DFT results

[r²SCAN] ThCoGe2 in Cmcm: unit cell volume = 295.4 Å³, number of formula units Z = 4, volume per atom = 18.46 Å³
[GGA-PBEsol] Zr3GeSi2N8 in Pm, monoclinic: unit cell volume (14 atoms) = 190.2 Å³, volume per atom = 13.59 Å³